Computed values

## triclinic Au3ScO6 (P-1)
DFT (r2SCAN) results
rms vibrational amplitude of Au in the a direction at 298 K: 0.075 angstrom
RMS atomic displacement (Au, b axis, 298 K): 0.067 angstrom
root mean square atomic displacement (Au, ∥ c, 298 K): 0.066 angstrom
rms vibrational amplitude of Sc in the a direction at 298 K: 0.090 angstrom
RMS atomic displacement (Sc, b axis, 298 K): 0.074 angstrom
root mean square atomic displacement (Sc, ∥ c, 298 K): 0.074 angstrom

## trigonal MgSiTeO6 (P-31c), (10-10) surface plane, terminated by SiO2 (out of SiTeO2) over 2 O, Te (out of SiTeO2) and 2 O
DFT (r2SCAN) results
surface energy γ: 1.62 J/m²